Crystal, Symmetry, Method, Result
cubic K2NiF6, Fm-3m, r2SCAN+rVV10, unit cell volume 500.4 Å³; number of atoms in the cell 36
trigonal TiO2, P3_121, Buckingham (force field), unit-cell volume 192.6 Å³; number of formula units Z 3
cubic KNiIn8, Fm-3m, r2SCAN, cell volume V (40 atoms) 1146 Å³; volume per atom 28.66 Å³
monoclinic Zr2TiS2Se4, C2/m, r2SCAN+D3(BJ), unit cell volume 422.2 Å³; number of formula units Z 2
tetragonal Ca2MnIn8, P4/mmm, PBE, unit cell volume (Z = 1) 279.4 Å³
tetragonal La4Ru4Si3Ge, I4mm, HISS, unit-cell volume 522.0 Å³; number of formula units Z 2; volume per atom 21.75 Å³
triclinic Li8Sr8Mg2Ga8Al13SiN31, P1, r2SCAN, cell volume V 847.0 Å³; number of atoms in the cell 71; volume per atom 11.93 Å³
monoclinic YCI, C2/m, r2SCAN+D4, unit cell volume 298.7 Å³; number of formula units Z 4
TiPd5Sn, P4/mmm, r2SCAN, volume of the unit cell 116.1 Å³; number of formula units Z 1
rhombohedral Ba2Ca3FeAl8, R3m, PBE, unit-cell volume (hexagonal axes) 1015 Å³; number of formula units Z 3
monoclinic Zr3Fe2Si4, C2/m, r2SCAN, conventional cell volume (Z = 2) 280.8 Å³; volume per atom 15.60 Å³
trigonal PbSiGe2, P3m1, MACE-MPA-0 (machine-learned potential), volume of the conventional unit cell (Z = 3) 318.5 Å³
monoclinic CsRbPuO3, C2/c, r2SCAN, unit cell volume (Z = 4) 581.8 Å³
rhombohedral Cu2ScInO4, R-3m, HSE06, "cell volume V (hexagonal axes, 24 atoms) 317.8 Å³"
trigonal Cs3SrPu2Cl9, P-3m1, r2SCAN+rVV10, unit cell volume (Z = 1) 526.4 Å³; volume per atom 35.09 Å³
monoclinic Ag2PdAl, P2_1, r2SCAN, unit cell volume (80 atoms) 1271 Å³; volume per atom 15.89 Å³
monoclinic Ge2SeS3, Cm, r2SCAN+rVV10, cell volume V 320.4 Å³; number of formula units Z 2; volume per atom 26.70 Å³
orthorhombic AlBN2, Amm2, LDA, unit-cell volume 244.9 Å³; number of formula units Z 6; volume per atom 10.20 Å³
tetragonal NaBaCdBi, P4/nmm, PBEsol, conventional cell volume 257.9 Å³; number of formula units Z 2; volume per atom 32.23 Å³
tetragonal CuSn4, P4/nbm, r2SCAN, unit cell volume (Z = 2) 241.6 Å³
orthorhombic Sr2ZnUS5, Cmc2_1, r2SCAN, unit cell volume (36 atoms) 870.5 Å³
trigonal CoRu2, P-3m1, r2SCAN, volume of the conventional unit cell 229.5 Å³; number of formula units Z 6
Sr2Ga3Ge, Fmmm, r2SCAN, unit cell volume 1209 Å³; number of atoms in the cell 48
trigonal BaGaGeH, P3m1, r2SCAN+rVV10, conventional cell volume 83.72 Å³; number of formula units Z 1